Calculated properties

formula; space group; method; result
chalcopyrite CuGaSe2; I-42d; PBE0; cell volume V (Z = 4) 353.7 Å³
Cs4Si3Se3; Fmm2; DFT (PBEsol); "cell volume V (40 atoms) 1461 Å³; volume per atom 36.53 Å³"
half-Heusler YNiBi; -; r2SCAN meta-GGA; cell volume V (Z = 4) 268.3 Å³
spinel CdCr2S4; -; r2SCANh; "cell volume V 1086 Å³; number of atoms in the cell 56"
GaAlO3; Cm; DFT (PBEsol); "cell volume V (Z = 4) 199.9 Å³; volume per atom 9.994 Å³"
orthorhombic CsKAuSb; Ama2; r2SCAN meta-GGA; "cell volume V (Z = 4) 621.2 Å³; volume per atom 38.82 Å³"
tetragonal FeAl2B2; P4/mbm; r2SCAN meta-GGA; "cell volume V 95.00 Å³; number of atoms in the cell 10; volume per atom 9.500 Å³"
LiSO3F; C2/m; r2SCAN+rVV10; "cell volume V 292.3 Å³; number of atoms in the cell 24"
rhombohedral SnF4; R3m; r2SCAN meta-GGA; "cell volume V (hexagonal axes, Z = 3) 180.6 Å³; volume per atom 12.04 Å³"
monoclinic ordered Sn0.5Ge0.5Se2; P2/m; PBE+D3(BJ); "cell volume V 142.4 Å³; number of atoms in the cell 6"
monoclinic YMoN3; C2/c; r2SCAN meta-GGA; "cell volume V 595.2 Å³; number of formula units Z 8; volume per atom 14.88 Å³"
cubic Li8TeCl6; Fm-3m; r2SCAN+rVV10; "cell volume V 1217 Å³; number of atoms in the cell 60"
Co2HfSi2; I4/mmm; PET-OMAD-S (machine-learned potential); "cell volume V 129.8 Å³; number of formula units Z 2; volume per atom 12.98 Å³"
monoclinic SrAl2O4; P2_1; LAK; cell volume V (28 atoms) 389.2 Å³
monoclinic BaAuBiSe3; P2_1/m; PET-OMat-S (machine-learned potential); cell volume V (12 atoms) 365.6 Å³
trigonal In5AlAs2Sb4; P3m1; HISS+SOC; "cell volume V (12 atoms) 373.0 Å³; volume per atom 31.09 Å³"